At the r²SCAN level, In3O2F5 (Pnma) shows a NN In–F separation of 2.10 Å and a NN In–O separation of 2.13 Å.
According to r²SCAN+rVV10, Ta2Se (P4/nmm, No. 129) has an average linear thermal expansion coefficient at room temperature of 10.8 10⁻⁶/K, a fully quasi-harmonic thermal expansion coefficient at room temperature of 11.9 10⁻⁶/K, an electronic contribution to the CTE of 0.4 10⁻⁶/K, a mean Gruneisen coefficient γ(300 K) of 0.93, a thermal pressure coefficient at room temperature of 2.0 MPa/K and a volumetric expansion from zero-point vibrations relative to the static lattice of 0.32 % of volume.
At the PBEsol level, Ti4PdPt3Ge4 (P-43m, No. 215) shows a hole effective mass m_h* harmonically averaged over directions of 0.696 m₀, a G_VRH of 61.87 GPa, a Hill-averaged Young's modulus of 164.7 GPa, a highest phonon frequency at q = 0 for the cell used in the calculation of 288.9 cm-1, a formation energy referenced to the F-43m phases of TiPtGe and TiPdGe of 0.618 meV per atom and a Poisson's ratio (Voigt–Reuss–Hill average) of 0.331.
At the r²SCAN level, CoNi2Pd (P4/mmm, No. 123) shows a volume dependence of the magnetic moment, ∂ln m/∂ln V of 0.51 and a bulk modulus of 208 GPa.
According to r²SCAN, Sc5Mg2 (I4/mmm, No. 139) has an atomic volume of 24 A^3/atom.
At the r²SCAN level, spodiosite-type Ca2(PO4)Cl shows an O a-axis RMS displacement at 298 K of 0.090 Å, a b-axis RMS displacement of O at 298 K of 0.088 Å, an rms displacement of O along c at 298 K of 0.096 Å, a Cl a-axis RMS displacement at 298 K of 0.121 Å, a b-axis RMS displacement of Cl at 298 K of 0.144 Å and an rms displacement of Cl along c at 298 K of 0.090 Å.
According to SCAN, MgScZr2C (P4/mmm, No. 123) has a DOS near E_F (about ±0.2 eV) of 0.506 states/eV per atom.
At the r²SCAN level, D024 HfPt3 shows a second-order elastic constant C11 of 417 GPa, a second-order elastic constant C12 of 176 GPa, a second-order elastic constant C13 of 161 GPa, a second-order elastic constant C33 of 428 GPa and a second-order elastic constant C44 of 98.3 GPa.
According to r²SCAN, Pt3Ga2 (P6_3/mmc, No. 194) has a DOS at the Fermi level of 0.12 per eV per atom.
At the r²SCAN level, In substituting for Pb (InPb) in Ti6Pb2O (P-3m1, No. 164) (1 out of 6) shows a DOS near E_F (about ±0.4 eV) of 0.937 states/eV per atom.
At the r²SCAN + SOC level, CoNi (I41/amd) shows a spin part of the magnetisation of 1.40 T. When Co0.5Ni0.5 (alloy, fcc, Fm-3m) is measured, the saturation moment per atom is 1.173 μB (298 K).
At the r²SCAN level, BaMg3Hg2 (C2/m, No. 12) shows an electrical resistivity due to phonon scattering at room temperature along the least resistive direction of 29.08 micro-ohm cm.
At the r²SCAN level, Sc2Ti2O7 (C2/m) (at 300 K) shows a frequency at which the normalised accumulated lattice thermal conductivity reaches 50% of 72 cm-1 and a frequency at which the normalised accumulated lattice thermal conductivity reaches 90% of 259 cm-1.
At the r²SCAN level, the (001) surface of Ta (Im-3m) (11.5 Å film) shows a work function φ of 3.8 eV. Experimentally, it has a work function of 4.15 eV (single crystal, (001) face).
At the r²SCAN level, W2MoReC4 (Amm2, No. 38) shows a crystal density of 14.12 g/cm^3, an energy above the lowest-energy combination of other phases of 14 meV per atom, a cohesive energy E_c of 7.58 eV atom⁻¹ and a Fermi-level density of states of 0.18 per eV per atom.
At the r²SCAN level, the tetragonal Rb2KScF6 (0 0 1) surface (KScF4 termination above F, from the bulk band edges) shows a CBM depth below vacuum of -0.1 eV.
According to r²SCAN, La2Cu4AuGa3 (P-4m2, No. 115) has a reflectance (λ = 450 nm) of 52 %, a reflectance (λ = 550 nm) of 54 %, a reflectance (λ = 633 nm) of 66 % and a reflectance (λ = 650 nm) of 65 %.
At the r²SCAN+rVV10 level, a-In0.33Ga0.26Sn0.22Zn0.19O1.515 (remark: a learned potential made the glass) shows a mean Born charge of Ga of 2.97 e, a mean Born charge of In of 3.27 e, a mean Born charge of O of -2.07 e, a mean Born charge of Sn of 3.98 e and a mean Born charge of Zn of 2.19 e.
At the r²SCAN+rVV10 and r²SCAN level, H5As3O10 (P-1) shows a mean optical dielectric constant of 2.92.
According to HSE06, TlCaVO4 (P2_1/m, No. 11) has a calculated energy band gap of an isolated layer of 5.27 eV.
At the r²SCAN level, La2Pd3AuAl4 (P-4m2, No. 115) shows a reflectance (λ = 450 nm) of 53 %, a reflectance (λ = 550 nm) of 58 %, a reflectance (λ = 633 nm) of 65 % and a reflectance (λ = 650 nm) of 65 %.
At the r²SCAN+rVV10 level, CaBi2 (Cmcm) shows an interband ε_2 at 0.5 eV of 41, an interband ε_2 at 0.75 eV of 37, an interband ε_2 at 1 eV of 33, an interband ε_2 at 1.25 eV of 26, an interband ε_2 at 1.5 eV of 23 and an interband ε_2 at 2 eV of 18.
According to r²SCAN, Sc6In3Ga (P21/m) has a per-atom electron population of the occupied Ga(4s) states of 1.3, a centroid of the occupied Ga 4s PDOS (E_F = 0) of -6.49 eV, a per-atom electron population of the occupied Ga(4p) states of 2.7 and a centroid of the occupied Ga 4p PDOS (E_F = 0) of -2.07 eV.
According to PBEsol, Ca4Ni4Pb (C2/m) has a DOS near E_F (about ±0.2 eV) of 0.640 states/eV per atom.